Calculated properties

At the r2SCAN meta-GGA level, Zr16Ge16Sb5As2Te9 (space group P2) shows a total magnetic moment of 0.00 μB per formula unit.
According to AM05, CrPbS2 (space group R-3m) (remark: another spin order may be lower) has a magnetic moment of 2.81 μB/formula unit.
According to r2SCAN meta-GGA, Co6ZnAs4 (space group P-6m2) has a magnetic moment of 2.58 μB per formula unit.
According to WC, rhombohedral BiFeO3 (space group R3c) has a net moment of 0.00 μB/formula unit.
According to r2SCAN meta-GGA, K2Li2PbO4 (space group P-1) has a net moment of 0.00 μB per formula unit.
At the r2SCAN+D4 level, (SF3)(AsF6) (space group P63) shows a total spin moment of 0.00 μB per formula unit.
According to r2SCAN meta-GGA, GdOs2B2 (space group Fddd) has a net moment of 6.97 μB/formula unit.
At the r2SCAN meta-GGA level, Hf2MoGe2 (space group P4/mbm) shows a magnetic moment per formula unit of 0.00 μB.
According to r2SCAN-L, NiFe2TiO6 (space group R3) has a magnetic moment of 5.57 μB per formula unit.
At the r2SCAN-L level, MoI2 (space group Cmce) shows a total spin moment of 0.00 μB per formula unit.
According to r2SCAN+U, Co2(SO4)3 (space group Pbcn) has a total magnetic moment of 0.00 μB/formula unit.
According to r2SCAN meta-GGA, CsLuHfO4 (space group P2/c) has a net moment of 0.00 μB/formula unit.
At the HSEsol level, CaHg7Zn24Se32 (space group Cm) shows a magnetic moment per formula unit of 0.00 μB.
According to r2SCAN meta-GGA, Zr4CrN5 (space group R-3m) (remark: another spin order may be lower) has a magnetic moment of 2.34 μB/formula unit.
According to r2SCAN meta-GGA, SrTeF6 (space group P21/c) has a total spin moment per formula unit of 0.00 μB.
According to r2SCAN+rVV10, SrTh2GeBiSb (space group P3m1) has a net moment of 0.00 μB/formula unit.